Gd2S3-type Sc2O3 (Pnma); DFT-r2SCAN; shear modulus 76 GPa; Young's modulus 200 GPa; vs lab value: Sc2O3 (Ia-3): Young's modulus = 225 GPa (ceramic); Sc2O3 (cubic, Ia-3): shear modulus = 90 GPa (293 K)